Crystal  Method  Lattice vibrational entropy at 50 K [J/(mol K)]  Lattice vibrational entropy at 100 K [J/(mol K)]  Lattice vibrational entropy at 200 K [J/(mol K)]  Lattice vibrational entropy at 298 K [J/(mol K)]  Lattice vibrational entropy at 600 K [J/(mol K)]  Lattice vibrational entropy at 1000 K [J/(mol K)]
anti-bixbyite As2Mg3  r2SCAN meta-GGA  12.5  44.5  105.5  149.5  232.5  295.5